DFT results

* PuSn (space group Fm-3m): DFT (LDA) (remark: not the ground state) cell volume 229.5 Å³, number of formula units Z 4, volume per atom 28.69 Å³
* trigonal cobaltous fluoride (CoF2) (space group P-31m): r2SCAN+U cell volume (9 atoms) 103.0 Å³
* rhombohedral NiIBr (space group R3m): rev-vdW-DF2 unit-cell volume (hexagonal axes, 9 atoms) 234.1 Å³
* monoclinic BaSr2Zn3O6 (space group C2): r2SCAN+SOC unit cell volume (24 atoms) 376.7 Å³
* orthorhombic Ru3PtPdNi7 (space group Fmmm): DFT (PBEsol) unit-cell volume 1143 Å³, number of atoms in the cell 96
* trigonal Ga3AlNAs3 (space group P3m1): DFT (r2SCAN) cell volume 158.7 Å³, number of atoms in the cell 8, volume per atom 19.84 Å³
* Al4As3P (space group P-43m): PET-MAD-S 1.6+D3(BJ) (machine-learned potential) volume of the conventional unit cell (8 atoms) 175.9 Å³
* trigonal Sb2Te2S (space group P-3m1): r2SCAN+rVV10 unit cell volume (Z = 1) 151.1 Å³
* monoclinic C3H7N11O2 (space group Cc): r2SCAN+rVV10 cell volume V (Z = 4) 835.4 Å³
* ZrNb (space group Pmm2): HISS unit-cell volume (Z = 4) 164.5 Å³, volume per atom 20.56 Å³
* monoclinic MgCd2HgSSe3 (space group Pm): LAK volume of the unit cell 229.5 Å³, number of formula units Z 1, volume per atom 28.69 Å³
* tetragonal Ti5W (space group P4/mmm): GAM unit cell volume 102.1 Å³, number of formula units Z 1
* HfTi3O8 (space group Cmmm): PBE+U unit cell volume 274.0 Å³, number of formula units Z 2
* cubic HfMnCo4 (space group F-43m): DFT (r2SCAN) volume of the conventional unit cell (24 atoms) 307.9 Å³
* hexagonal Ti3Ir2Ge3 (space group P-62m): r2SCAN+SOC unit cell volume (Z = 1) 126.5 Å³
* CeRuSn (space group C2/m): PET-OMat-S (machine-learned potential) cell volume (12 atoms) 275.5 Å³, volume per atom 22.96 Å³